According to r²SCAN+rVV10, Tl5AgI6 in C2/m has a volume of the conventional unit cell (Z = 2) of 935.8 Å³ and a volume per atom of 38.99 Å³.
According to DFT (PBEsol), HfNbN2 in Fd-3m has a cell volume (64 atoms) of 702.1 Å³ and a volume per atom of 10.97 Å³.